First-principles data

Sr2NbO4 [P4/mmm] by r2SCAN+rVV10 => difference between the highest and the lowest plasma frequency 3.59 eV
Zr₂PCl₂ [P3̄m1, No. 164] by r2SCAN+rVV10 => difference between the highest and the lowest plasma frequency 4.91 eV
Ca₆Tl₅F₂ [I4/mmm, No. 139] by r2SCAN+rVV10 => difference between the highest and the lowest plasma frequency 5.93 eV
dibarium nitride [R3̄m, No. 166] by r2SCAN+D3 => difference between the highest and the lowest plasma frequency 1.87 eV